Calculated properties

Compound & Symmetry & Method & Result \\
\hline
InSbTe3 & R3m & r2SCAN+rVV10 & net moment 0.00 μB/formula unit \\
Fe₄OTe₅ & Pmc2₁, #26 & r2SCAN & net magnetisation per formula unit 0.00 Bohr magnetons \\
PbFe2S4 & I4/m & r2SCAN & net magnetic moment 0.00 μB/formula unit \\
Cs₄BeSb₂ & R3̄m, #166 & r2SCAN+rVV10 & magnetic moment per formula unit 0.00 μB \\